{"formula": "HfPd6Sn", "sg": "Fm-3m", "xc": "r2SCAN", "net moment per formula unit [μB]": 0.00}
{"formula": "rocksalt YbP", "xc": "vdW-DF-cx", "net magnetic moment [μB per formula unit]": 0.00}
{"formula": "Sr2RuZrO6", "sg": "P4/mmm", "xc": "r2SCAN", "remark": "another spin order may be lower", "net magnetic moment [μB per formula unit]": 2.12}
{"formula": "Ag3TeI", "sg": "R3", "xc": "r2SCAN+rVV10", "magnetic moment [μB/formula unit]": 0.00}
{"formula": "Mn2CoNi", "sg": "P4/mmm", "xc": "WC", "magnetic moment [μB per formula unit]": 8.78}
{"formula": "Rb2NaInF6", "sg": "Fm-3m", "xc": "r2SCAN", "total magnetic moment per formula unit [μB]": 0.00}
{"formula": "ScMgPt2", "sg": "P4/mmm", "xc": "r2SCAN", "magnetic moment [μB per formula unit]": 0.00}
{"formula": "Ta4C3N", "sg": "Pm-3m", "xc": "PBEsol", "total magnetization [μB per formula unit]": 0.00}
{"formula": "Li2AuP", "sg": "C2/c", "xc": "HSEsol", "total spin moment [μB per formula unit]": 0.00}
{"formula": "ThFe2C2", "sg": "I4/mmm", "xc": "r2SCAN", "total magnetization [μB per formula unit]": 0.00}
{"formula": "CeHgAsN", "sg": "P4/nmm", "xc": "r2SCAN", "total spin moment [μB/formula unit]": 0.00}
{"formula": "LaHo2Si4", "sg": "Immm", "xc": "r2SCAN", "remark": "4f moments left out", "total magnetic moment per formula unit [μB]": 0.00}
{"formula": "Cs2Rb2Se", "sg": "R-3m", "xc": "r2SCAN", "magnetic moment [μB per formula unit]": 0.00}
{"formula": "GeTc2O6", "sg": "P-31m", "xc": "r2SCAN", "net moment [μB/formula unit]": 0.00}
{"formula": "Ti3Te7", "sg": "Pmmn", "xc": "r2SCAN+D4", "magnetic moment [μB/formula unit]": 0.00}
{"formula": "Sr3Ge2Sb4", "sg": "Pc", "xc": "r2SCANh", "total magnetic moment [μB per formula unit]": 0.00}